With GLLB-SC, we obtain for wurtzite AlP (P63mc) (-1.5% biaxial strain in the (0001) plane) (remark: doubtful) an electron effective mass m* of 0.39 m₀. With r2SCAN+U+rVV10, we obtain for TlAgFeBr4 (I-4) an electron effective mass m* of 42.00 m₀. With DFT-PBEsol, we obtain for Mg2PbSiP4 (I-4) an electron effective mass m* of 0.34 m₀. Calculations on Al3Ga3S6TeSe2 (Cm) (+1% biaxial strain in the (001) plane) with DFT (LDA) yield an electron effective mass m* of 0.22 m₀. With r2SCAN+rVV10, we obtain for C13H11Cl2NO4 (P-1) an electron effective mass m* of 28.00 m₀. Calculations on Sr2SiO4 (P21/m) with DFT-r2SCAN yield an electron effective mass m* of 0.46 m₀. With DFT-r2SCAN, we obtain for Cu2GeO3 (Cc) an electron effective mass m* of 0.70 m₀. With optB88-vdW, we obtain for SnPb3STe3 (Pmm2) (remark: doubtful) an electron effective mass m* of 0.79 m₀. With DFT-r2SCAN, we obtain for NaAlF5 (C2/c) an electron effective mass m* of 9.80 m₀. With DFT (LDA), we obtain for Cs2GeCl2Br2 (I4/mmm) an electron effective mass m* of 0.26 m₀. With WC, we obtain for NbGaF6 (P312) (remark: doubtful) an electron effective mass m* of 5.00 m₀. With DFT-r2SCAN, we obtain for PbZn5Se6 (P3m1) an electron effective mass m* of 0.82 m₀. Calculations on C10H6Cl2N2S2 (P-1) (at 4 GPa) with PBEsol+D3(BJ) yield an electron effective mass m* of 0.66 m₀. Calculations on Ba5Al2S8 (Cmce) with r2SCAN+rVV10 yield an electron effective mass m* of 0.99 m₀. With r2SCAN+rVV10, we obtain for K6OBr4 (R-3c) an electron effective mass m* of 0.41 m₀. Calculations on C2H7N3O2 (P-1) (at 3 GPa) with r2SCAN+D3(BJ) yield an electron effective mass m* of 2.84 m₀. With WC, we obtain for Pb6SiO8 (F-43m) an electron effective mass m* of 0.43 m₀. Calculations on TlSr2IO6 (R3) with DFT-r2SCAN yield an electron effective mass m* of 1.10 m₀. Calculations on Ge3(PO4)F3 (P1) with DFT-r2SCAN yield an electron effective mass m* of 1.50 m₀. With DFT-r2SCAN, we obtain for KCuUS4 (P-1) an electron effective mass m* of 8.70 m₀. Calculations on CsK2TlF4 (Cm) with r2SCAN-L yield an electron effective mass m* of 0.91 m₀. With r2SCAN+U, we obtain for Ag2CrF7 (C2/c) an electron effective mass m* of 7.40 m₀. Calculations on Cs2KSnOF5 (I4mm) with DFT-PBEsol yield an electron effective mass m* of 0.55 m₀. Calculations on C10H18O4 (P-1) with r2SCAN+rVV10 yield an electron effective mass m* of 3.90 m₀.